Computed values

Task: estimate the r2SCAN+rVV10 result for C16H14Cl3N3O (space group P-1).
Answer: convex hull distance ΔE_hull 288 meV per atom, atomization energy per atom 4.93 eV per atom and D_calc 1.59 g/cm³

Q: What does r²SCAN give for Zn2Cu2La3Si4 (space group Immm)?
A: The reflectance trough wavelength is 700 nm and the dip reflectance is 47 %.

Q: What does DD-RSH-CAM give for a C_O center in SI2O6 (space group C2/c) (at (0.02, 0.36, 0.15), Wyckoff 8f) (remark: further charges may be stable)?
A: The (0/−) level relative to the valence band maximum is 1.88 eV, the (0/−) level's depth below the conduction band minimum is 2.07 eV, the (−/2−) level relative to the valence band maximum is 2.89 eV and the (−/2−) level's depth below the conduction band minimum is 1.06 eV.

Q: What does r²SCAN give for Al9Ni3Y2 (space group Cmcm)?
A: The worst-axis ρ_0λ is 33.6 ×10⁻¹⁶ Ω m².

Q: What does r²SCAN give for Rb2Nb(IO3)6 (space group R-3)?
A: The m_e* (DOS) is 1.8 m_0, the N_C (300 K) is 6.3e+19 cm⁻³, the ΔE to next CB (same spin) is 0.08 eV, the absolute energy difference between the majority- and minority-spin conduction band edges is 0.21 eV, the effective mass of holes is 25 m_0 and the density of states effective mass of holes is 8.0 m_0.

Q: What does r2SCAN+rVV10 with HSE06 band edges give for monolayer PbFI stacked on monolayer In2Se3-down (remark: this method failed a lab check: barrier for holes)?
A: The E_v(In2Se3-down) - E_v(PbFI) is 1.452 eV.

Task: estimate the SG4 result for the (10-10) surface of Sc2ZrAl6 (space group P6/mmm) (13.3 Å film) (remark: doubtful: it includes the strain energy of another functional's geometry).
Answer: surface energy 1.47 J/m2

Task: estimate the r²SCAN result for CuCd2P2O8 (space group P-1).
Answer: modulus of rigidity 29.6 GPa, Young's modulus (Y) 79.4 GPa, Poisson's ratio 0.34, D_calc 4.83 g/cm³, bulk modulus B 76.6 GPa and universal anisotropic index 1.3